Calculated properties

Compound & Space group & Theory & Result \\
\hline
BaSi$_{3}$ & I4/mmm & r²SCAN & calculated bandgap 0.00 eV \\
Zr$_{5}$Ir$_{3}$C & P6$_{3}$/mcm & a learned potential, quasi-harmonic to first order, on a structure that the potential relaxed and DFT didn't & thermal expansion coefficient along the c axis at room temperature from a machine-learned potential 14.8 10⁻⁶/K \\
Ce$_{2}$RuN$_{3}$H & Immm & r²SCAN & calculated bandgap 0.00 eV \\
ordered In$_{0.5}$Ga$_{0.25}$Al$_{0.25}$Sb & P$\bar{4}$2m & DFT-LDA & elastic stiffness constant C$_{33}$ 75.00 GPa; elastic stiffness constant C$_{44}$ 33.96 GPa; Poisson's ratio (Voigt–Reuss–Hill average) 0.281; calculated Vickers hardness (empirical relation) 3.990 GPa; longitudinal wave velocity of the polycrystalline aggregate 3.957 km/s; transverse wave speed c$_{T}$ in a polycrystalline solid 2.186 km/s \\